[r2SCAN+SOC] yttrium sesquichloride [C2/m, #12] (remark: The undoped crystal's own electrons and holes change the coefficient by 10 μV/K or more up to 10¹⁸ per cm³ at 600 K and up to 10²⁰ at 900 K, and the second set's often at heavier doping and lower temperature too. Those values, of which some even have their sign reversed, hang on the gap, and on giving electrons and holes the same relaxation time. r2SCAN usually makes a gap too narrow. HSE06 gives these bands a gap of 1.22 eV): intrinsic S at 600 K = -401 μV/K, intrinsic S at 900 K = -332 μV/K
[r2SCAN+SOC] NiK2As2 [Cmcm, #63] (remark: The undoped crystal's own electrons and holes change the coefficient by 10 μV/K or more up to 10¹⁸ per cm³ at 300 K, up to 10²⁰ at 600 K and up to 10²⁰ at 900 K, and the second set's often at heavier doping and lower temperature too. Those values, of which some even have their sign reversed, hang on the gap, and on giving electrons and holes the same relaxation time. r2SCAN usually makes a gap too narrow. HSE06 gives these bands a gap of 1.41 eV): intrinsic c-axis thermopower at 300 K = 310 μV/K, intrinsic c-axis thermopower at 600 K = 248 μV/K, intrinsic c-axis thermopower at 900 K = 213 μV/K
[HSE06+SOC] FeB-type hafnium monosilicide [Pnma, #62]: intrinsic c-axis thermopower at 300 K = -25 μV/K, intrinsic c-axis thermopower at 600 K = -40 μV/K, intrinsic c-axis thermopower at 900 K = -47 μV/K
[r2SCAN+SOC] AuCs3Ge4 [Pmmn, #59] (remark: The undoped crystal's own electrons and holes change the coefficient by 10 μV/K or more up to 10¹⁸ per cm³ at 900 K, and the second set's often at heavier doping and lower temperature too. Those values hang on the gap, and on giving electrons and holes the same relaxation time. r2SCAN usually makes a gap too narrow. HSE06 gives these bands a gap of 1.24 eV): intrinsic S at 600 K = 102 μV/K, intrinsic S at 900 K = 109 μV/K
[r2SCAN+SOC] Mg2BaP2 [P-3m1, #164]: undoped thermopower at 900 K with ∇T along a = -388 μV/K, intrinsic c-axis thermopower at 900 K = 457 μV/K
[HSE06+SOC] Ge2TeS [P21/m]: undoped Seebeck coefficient along the best-conducting direction at 600 K = 170 μV/K, undoped Seebeck coefficient along the best-conducting direction at 900 K = 182 μV/K, Seebeck coefficient S of the undoped material at 600 K along the axis of second-highest conductivity = 442 μV/K, Seebeck coefficient S of the undoped material at 900 K along the axis of second-highest conductivity = 197 μV/K
[r2SCAN+SOC] ErWC2 [Pnma] (remark: The undoped crystal's own electrons and holes change the coefficient by 10 μV/K or more up to 10²¹ per cm³ at 300 K, up to 10²¹ at 600 K and up to 10²¹ at 900 K, and the second set's often at heavier doping and lower temperature too. Those values, of which some even have their sign reversed, hang on the overlap, and on giving electrons and holes the same relaxation time. r2SCAN can close a real gap): intrinsic S at 300 K = -2 μV/K, intrinsic S at 600 K = -3 μV/K, intrinsic S at 900 K = -5 μV/K
[r2SCAN+SOC] Sb2TeS2 [R-3m, #166] (remark: The undoped crystal's own electrons and holes change the coefficient by 10 μV/K or more up to 10¹⁸ per cm³ at 600 K and up to 10¹⁹ at 900 K, and the second set's often at heavier doping and lower temperature too. Those values, of which some even have their sign reversed, hang on the gap, and on giving electrons and holes the same relaxation time. r2SCAN usually makes a gap too narrow. HSE06 gives these bands a gap of 1.08 eV): intrinsic S at 600 K = -253 μV/K, intrinsic S at 900 K = -153 μV/K
[r2SCAN+SOC] NbRhSr4O8 [Cmmm, #65]: undoped thermopower at 900 K with ∇T along a = -856 μV/K, undoped b-axis Seebeck coefficient at 900 K = 1280 μV/K, intrinsic c-axis thermopower at 900 K = -859 μV/K
[r2SCAN+SOC] NiBaC2 [Amm2, #38] (remark: The undoped crystal's own electrons and holes change the coefficient by 10 μV/K or more up to 10¹⁸ per cm³ at 300 K, up to 10²⁰ at 600 K and up to 10²⁰ at 900 K, and the second set's often at heavier doping and lower temperature too. Those values, of which some even have their sign reversed, hang on the gap, and on giving electrons and holes the same relaxation time. r2SCAN usually makes a gap too narrow. HSE06 gives these bands a gap of 0.77 eV): intrinsic S at 300 K = -77 μV/K, intrinsic S at 600 K = -81 μV/K, intrinsic S at 900 K = -79 μV/K
[HSE06+SOC] ScInSe2 [R-3m]: intrinsic S at 900 K = 133 μV/K
[r2SCAN+SOC] alpha-SnSe [Pnma] (remark: The undoped crystal's own electrons and holes change the coefficient by 10 μV/K or more up to 10¹⁸ per cm³ at 900 K, and the second set's often at heavier doping and lower temperature too. Those values hang on the gap, and on giving electrons and holes the same relaxation time. r2SCAN usually makes a gap too narrow. HSE06 gives these bands a gap of 1.01 eV): undoped thermopower at 600 K with ∇T along a = -573 μV/K, undoped thermopower at 900 K with ∇T along a = -539 μV/K, undoped b-axis Seebeck coefficient at 600 K = -94 μV/K, undoped b-axis Seebeck coefficient at 900 K = -5 μV/K, intrinsic c-axis thermopower at 600 K = -188 μV/K, intrinsic c-axis thermopower at 900 K = -188 μV/K
[r2SCAN+SOC] permingeatite (Cu3SbSe4) (remark: The undoped crystal's own electrons and holes change the coefficient by 10 μV/K or more up to 10²¹ per cm³ at 300 K, up to 10²¹ at 600 K and up to 10²¹ at 900 K, and the second set's often at heavier doping and lower temperature too. Those values hang on the overlap, and on giving electrons and holes the same relaxation time. r2SCAN can close a real gap. HSE06 gives these bands no gap): undoped thermopower at 300 K with ∇T along a = 13 μV/K, undoped thermopower at 600 K with ∇T along a = 22 μV/K, undoped thermopower at 900 K with ∇T along a = 27 μV/K, intrinsic c-axis thermopower at 300 K = 49 μV/K, intrinsic c-axis thermopower at 600 K = 82 μV/K, intrinsic c-axis thermopower at 900 K = 101 μV/K
[r2SCAN+SOC] Ga5P3Se3 [Pmm2] (remark: The undoped crystal's own electrons and holes change the coefficient by 10 μV/K or more up to 10¹⁸ per cm³ at 900 K, and the second set's often at heavier doping and lower temperature too. Those values hang on the gap, and on giving electrons and holes the same relaxation time. r2SCAN usually makes a gap too narrow. HSE06 gives these bands a gap of 1.58 eV): intrinsic S at 600 K = -512 μV/K, intrinsic S at 900 K = -382 μV/K
[r2SCAN+SOC] Ag6TaVS8 [P-4m2] (remark: The undoped crystal's own electrons and holes change the coefficient by 10 μV/K or more up to 10¹⁸ per cm³ at 900 K, and the second set's often at heavier doping and lower temperature too. Those values hang on the gap, and on giving electrons and holes the same relaxation time. r2SCAN usually makes a gap too narrow. HSE06 gives these bands a gap of 1.84 eV): intrinsic S at 600 K = 717 μV/K, intrinsic S at 900 K = 549 μV/K
[HSE06+SOC] beta-potassium ditelluride: undoped thermopower at 600 K with ∇T along a = -190 μV/K, undoped thermopower at 900 K with ∇T along a = -198 μV/K
[r2SCAN+SOC] KPd2O3 [R-3m] (remark: The undoped crystal's own electrons and holes change the coefficient by 10 μV/K or more up to 10¹⁹ per cm³ at 600 K and up to 10²⁰ at 900 K, and the second set's often at heavier doping and lower temperature too. Those values hang on the gap, and on giving electrons and holes the same relaxation time. r2SCAN usually makes a gap too narrow. HSE06 gives these bands a gap of 1.71 eV): undoped thermopower at 300 K with ∇T along a = 396 μV/K, undoped thermopower at 600 K with ∇T along a = 182 μV/K, undoped thermopower at 900 K with ∇T along a = 136 μV/K, intrinsic c-axis thermopower at 300 K = -930 μV/K, intrinsic c-axis thermopower at 600 K = -525 μV/K, intrinsic c-axis thermopower at 900 K = -374 μV/K
[HSE06+SOC] Mg3Si9B36C [R3m, #160]: intrinsic S at 900 K = -468 μV/K
[r2SCAN+SOC] GaMg2Li [Fm-3m, #225] (remark: The undoped crystal's own electrons and holes change the coefficient by 10 μV/K or more up to 10²¹ per cm³ at 300 K, up to 10²¹ at 600 K and up to 10²¹ at 900 K, and the second set's often at heavier doping and lower temperature too. Those values, of which some even have their sign reversed, hang on the overlap, and on giving electrons and holes the same relaxation time. r2SCAN can close a real gap. HSE06 gives these bands no gap): intrinsic S at 300 K = -1 μV/K, intrinsic S at 600 K = -2 μV/K, intrinsic S at 900 K = -3 μV/K
[HSE06+SOC] MgAgYTe3 [P2_1/m, #11]: undoped Seebeck coefficient along the best-conducting direction at 600 K = -663 μV/K, undoped Seebeck coefficient along the best-conducting direction at 900 K = -484 μV/K, Seebeck coefficient S of the undoped material at 600 K along the axis of second-highest conductivity = -22 μV/K, Seebeck coefficient S of the undoped material at 900 K along the axis of second-highest conductivity = -123 μV/K, intrinsic thermopower along the third most conductive direction at 600 K = 386 μV/K, intrinsic thermopower along the third most conductive direction at 900 K = 303 μV/K
[r2SCAN+SOC] BaMgAs2 [Fmm2] (remark: The undoped crystal's own electrons and holes change the coefficient by 10 μV/K or more up to 10²⁰ per cm³ at 300 K, up to 10²¹ at 600 K and up to 10²¹ at 900 K, and the second set's often at heavier doping and lower temperature too. Those values, of which some even have their sign reversed, hang on the gap, and on giving electrons and holes the same relaxation time. r2SCAN usually makes a gap too narrow. HSE06 gives these bands a gap of 0.12 eV): undoped thermopower at 300 K with ∇T along a = -61 μV/K, undoped thermopower at 600 K with ∇T along a = -35 μV/K, undoped thermopower at 900 K with ∇T along a = -27 μV/K, undoped b-axis Seebeck coefficient at 300 K = 53 μV/K, undoped b-axis Seebeck coefficient at 600 K = 115 μV/K, undoped b-axis Seebeck coefficient at 900 K = 118 μV/K
[r2SCAN+U+SOC] hexagonal strontium nickelate [P6_3/mmc, #194]: intrinsic S at 900 K = -77 μV/K
[r2SCAN+SOC] cubic barium bismuthate [Fm-3m, #225] (remark: The undoped crystal's own electrons and holes change the coefficient by 10 μV/K or more up to 10²⁰ per cm³ at 300 K, up to 10²¹ at 600 K and up to 10²¹ at 900 K, and the second set's often at heavier doping and lower temperature too. Those values, of which some even have their sign reversed, hang on the overlap, and on giving electrons and holes the same relaxation time. r2SCAN can close a real gap. HSE06 gives these bands a gap of 0.26 eV): intrinsic S at 300 K = 16 μV/K, intrinsic S at 600 K = 1 μV/K, intrinsic S at 900 K = -7 μV/K
[r2SCAN+SOC] chalcopyrite silver indium selenide (remark: The undoped crystal's own electrons and holes change the coefficient by 10 μV/K or more up to 10¹⁸ per cm³ at 600 K and up to 10¹⁹ at 900 K, and the second set's often at heavier doping and lower temperature too. Those values, of which some even have their sign reversed, hang on the gap, and on giving electrons and holes the same relaxation time. r2SCAN usually makes a gap too narrow. HSE06 gives these bands a gap of 0.90 eV): undoped thermopower at 300 K with ∇T along a = -516 μV/K, undoped thermopower at 600 K with ∇T along a = -258 μV/K, undoped thermopower at 900 K with ∇T along a = -176 μV/K, intrinsic c-axis thermopower at 300 K = -395 μV/K, intrinsic c-axis thermopower at 600 K = -244 μV/K, intrinsic c-axis thermopower at 900 K = -172 μV/K
[r2SCAN+SOC] ZrAg2Te3 [C2/m, #12] (remark: The undoped crystal's own electrons and holes change the coefficient by 10 μV/K or more up to 10¹⁹ per cm³ at 600 K and up to 10²⁰ at 900 K, and the second set's often at heavier doping and lower temperature too. Those values hang on the gap, and on giving electrons and holes the same relaxation time. r2SCAN usually makes a gap too narrow): undoped Seebeck coefficient along the best-conducting direction at 300 K = -202 μV/K, undoped Seebeck coefficient along the best-conducting direction at 600 K = -142 μV/K, undoped Seebeck coefficient along the best-conducting direction at 900 K = -57 μV/K, Seebeck coefficient S of the undoped material at 300 K along the axis of second-highest conductivity = 631 μV/K, Seebeck coefficient S of the undoped material at 600 K along the axis of second-highest conductivity = 308 μV/K, Seebeck coefficient S of the undoped material at 900 K along the axis of second-highest conductivity = 189 μV/K
[r2SCAN+SOC] AgInO5Se [C2/c, #15] (remark: The undoped crystal's own electrons and holes change the coefficient by 10 μV/K or more up to 10¹⁹ per cm³ at 900 K, and the second set's often at heavier doping and lower temperature too. Those values, of which some even have their sign reversed, hang on the gap, and on giving electrons and holes the same relaxation time. r2SCAN usually makes a gap too narrow. HSE06 gives these bands a gap of 2.26 eV): undoped Seebeck coefficient along the best-conducting direction at 600 K = -808 μV/K, undoped Seebeck coefficient along the best-conducting direction at 900 K = -566 μV/K, Seebeck coefficient S of the undoped material at 600 K along the axis of second-highest conductivity = -826 μV/K, Seebeck coefficient S of the undoped material at 900 K along the axis of second-highest conductivity = -571 μV/K, intrinsic thermopower along the third most conductive direction at 600 K = -845 μV/K, intrinsic thermopower along the third most conductive direction at 900 K = -584 μV/K
[r2SCAN+SOC] MgCaGe [Pnma, #62] (remark: The undoped crystal's own electrons and holes change the coefficient by 10 μV/K or more up to 10¹⁸ per cm³ at 300 K, up to 10¹⁹ at 600 K and up to 10²⁰ at 900 K, and the second set's often at heavier doping and lower temperature too. Those values, of which some even have their sign reversed, hang on the gap, and on giving electrons and holes the same relaxation time. r2SCAN usually makes a gap too narrow. HSE06 gives these bands a gap of 0.27 eV): intrinsic c-axis thermopower at 900 K = -78 μV/K
[HSE06+SOC] BaCaSn [Pnma]: undoped thermopower at 300 K with ∇T along a = 385 μV/K, undoped thermopower at 600 K with ∇T along a = 114 μV/K, undoped b-axis Seebeck coefficient at 300 K = -540 μV/K, undoped b-axis Seebeck coefficient at 600 K = -320 μV/K, undoped b-axis Seebeck coefficient at 900 K = -233 μV/K
[HSE06+SOC] AgSn2TeS3 [R-3m]: intrinsic S at 300 K = -191 μV/K, intrinsic S at 600 K = -95 μV/K, intrinsic S at 900 K = -97 μV/K
[r2SCAN+SOC] Cu2BaO2 [I4_1/amd, #141]: intrinsic S at 900 K = -767 μV/K
[HSE06+SOC] In3Y2LaTe6 [C2/m, #12]: undoped Seebeck coefficient along the best-conducting direction at 300 K = 41 μV/K, undoped Seebeck coefficient along the best-conducting direction at 600 K = 9 μV/K, undoped Seebeck coefficient along the best-conducting direction at 900 K = -1 μV/K, Seebeck coefficient S of the undoped material at 300 K along the axis of second-highest conductivity = 433 μV/K, Seebeck coefficient S of the undoped material at 600 K along the axis of second-highest conductivity = 249 μV/K, Seebeck coefficient S of the undoped material at 900 K along the axis of second-highest conductivity = 200 μV/K
[r2SCAN+SOC] GaKH2 [Cmcm, #63]: undoped thermopower at 900 K with ∇T along a = -888 μV/K, undoped b-axis Seebeck coefficient at 900 K = -860 μV/K, intrinsic c-axis thermopower at 900 K = -141 μV/K